PET-OMat-S (machine-learned potential) run on orthorhombic SnPdAg₂ (space group Pmn2₁) finished: unit cell volume = 145.5 Å³, number of formula units Z = 2
r2SCAN run on orthorhombic Mn₅LaSi₃ (space group Cmcm) finished: unit cell volume (Z = 4) = 599.4 Å³
PBEsol run on MgTiIrGa (space group F-43m) finished: unit cell volume = 235.5 Å³, number of atoms in the cell = 16
PBEsol run on orthorhombic Ga₃AlPBi₃ (space group Pmm2) finished: unit cell volume (8 atoms) = 227.7 Å³